| Formula | Space group | Theory | Interband part of Im ε(ω) at a photon energy of 0.5 eV | Interband part of Im ε(ω) at a photon energy of 0.75 eV | Interband part of Im ε(ω) at a photon energy of 1 eV | Interband part of Im ε(ω) at a photon energy of 1.25 eV | Interband part of Im ε(ω) at a photon energy of 1.5 eV | Interband part of Im ε(ω) at a photon energy of 2 eV |
|---|---|---|---|---|---|---|---|---|
| LaSc$_2$Zr | P4/mmm | r²SCAN | 79 | 56 | 39 | 29 | 28 | 22 |